First-principles data

Crystal; Symmetry; Method; Result
La2Rh8As; Amm2, No. 38; r²SCAN; "cell volume 390.7 Å³; number of atoms in the cell 22"
Mg3ZrTa2Zn3Sn3; P-1; r²SCAN; unit cell volume (Z = 1) 222.1 Å³
Y10CdAg; I4/mmm, No. 139; vdW-DF3-opt1; unit cell volume (Z = 2) 686.5 Å³
LuGaO2; P6_3mc, No. 186; r²SCAN; "unit cell volume (Z = 2) 128.9 Å³; volume per atom 16.11 Å³"
MgCdZn3O5; R3m, No. 160; BEEF-vdW; "unit cell volume (hexagonal axes) 401.7 Å³; number of formula units Z 3; volume per atom 13.39 Å³"
KFe(CO)3(CN)3; R-3, No. 148; r2SCAN+rVV10; unit-cell volume (hexagonal axes, Z = 6) 1437 Å³
LiZnF3; Pm-3m, No. 221; PBEsol; "cell volume 62.43 Å³; number of atoms in the cell 5"
WCl6 (tungsten hexachloride); Im-3m, No. 229; r2SCAN+rVV10; unit cell volume (14 atoms) 475.2 Å³
Sc2In2Y3N7; R3m, No. 160; PET-OMat-S (machine-learned potential); "unit cell volume (hexagonal axes) 558.7 Å³; number of atoms in the cell 42"
TaVN2; P-6m2; LDA; "unit-cell volume 37.35 Å³; number of formula units Z 1; volume per atom 9.339 Å³"
SrHfN2; P4/nmm; PBE; cell volume V (8 atoms) 135.4 Å³
Co4ZnIn3; P4/mmm, No. 123; AM05; unit-cell volume (8 atoms) 109.3 Å³
Sr2AlO4; I4/mmm, No. 139; HSE12s; "conventional cell volume 177.4 Å³; number of atoms in the cell 14; volume per atom 12.67 Å³"
B2 MgAg; Pm-3m, No. 221; PBE; cell volume V (Z = 1) 37.05 Å³
NiPdSi2O8; Imm2; PBEsol; cell volume (Z = 2) 208.9 Å³
MgCd2SeTe2; Cm, No. 8; PBEsol; "cell volume V 380.3 Å³; number of formula units Z 2"